DFT results

Calculations on Rb4Nb9O16 (Fmm2) with r²SCAN yield a volume of the unit cell (Z = 4) of 1633 Å³.